Calculated properties

MnBr2 in I-42d by r²SCAN+rVV10 => net magnetic moment 0.00 μB/formula unit
Fe5Co2Ni in Cmm2 by LDA (remark: another spin order may be lower) => net magnetic moment 15.67 μB/formula unit
Ba3RuTi2O9 in P4/mmm by LDA (remark: doubtful) => net magnetic moment 0.00 μB/formula unit
MnCoSi in Ima2 by r²SCAN => net magnetic moment 4.15 μB/formula unit